Simulation summary

AgNiP (space group I4/mmm) / DFT (LDA) / volume 13.4 Å³/atom
cubic MgAl2O4(100)/cubic CrN(100) junction / r²SCAN+rVV10 / shortest distance across 1.92 Å
orthorhombic Ga2SeS2 (space group Imm2, No. 44), electrons / HSE06 + SOC / highest power factor over relaxation time (300 K) 6.1 ×10¹⁰ W/(m K² s) / highest power factor over relaxation time (600 K) 20 ×10¹⁰ W/(m K² s) / highest power factor over relaxation time (900 K) 37 ×10¹⁰ W/(m K² s)
Cs2MnFe(CN)6 (space group Fm-3m) / DFT (r2SCAN) / volume 18.0 Å³/atom
orthorhombic Hf5Co6Al (space group Immm, No. 71) / DFT (r2SCAN) / formation energy -0.43 eV/atom
orthorhombic Hf2ZrN4 (space group Cmcm, No. 63) / DFT (r2SCAN) / volume 12.0 Å³/atom
Te substituting for Si at the C54-TiSi2(010)/Si(001) interface, 0.67×10¹⁴ atoms/cm² / DFT (r2SCAN) (remark: a nearly equal site gives another shift; an idealized interface; this method failed its lab check) / shift of the electron barrier (doped less clean) 0.00 eV
pyrochlore Y2V2O7, at 1.5 gigapascals / MACE-MPA-0 (machine-learned potential) / volume 11.7 Å³/atom
LaRu2GeP (space group I4mm), (101) surface, ending in P over Ru / DFT (r2SCAN) / work function 4.55 eV
tetragonal GdCoC (space group P4_2/mmc, No. 131) / DFT (r2SCAN) / field gradient Vzz (Gd) -12.3 ×10²¹ V/m² / field gradient's asymmetry (Gd) 0.00 / quadrupole coupling size (Gd) 379 MHz / highest NQR line (Gd) 189 MHz / field gradient Vzz (Co) -8.47 ×10²¹ V/m² / field gradient's asymmetry (Co) 0.17
monoclinic C2H3CuN4 (space group P2_1/c, No. 14), holes / r²SCAN + SOC / Seebeck coefficient at 900 K (doping 1e+18 per cm³) 786 μV/K / Seebeck coefficient at 900 K (doping 1e+19 per cm³) 588 μV/K / Seebeck coefficient at 900 K (doping 1e+20 per cm³) 389 μV/K / Seebeck coefficient at 900 K (doping 1e+21 per cm³) 188 μV/K
monoclinic FeSbSe (space group P2_1/c, No. 14), holes / r²SCAN + SOC (remark: The undoped crystal's own electrons and holes change the coefficient by 10 μV/K or more up to 10¹⁹ per cm³ at 600 K and up to 10²⁰ at 900 K, and the second set's often at heavier doping and lower temperature too. Those values, of which some even have their sign reversed, hang on the gap, and on giving electrons and holes the same relaxation time. r2SCAN usually makes a gap too narrow) / Seebeck coefficient at 600 K (doping 1e+18 per cm³) 212 μV/K / Seebeck coefficient at 600 K (doping 1e+19 per cm³) 560 μV/K / Seebeck coefficient at 600 K (doping 1e+20 per cm³) 388 μV/K / Seebeck coefficient at 600 K (doping 1e+21 per cm³) 198 μV/K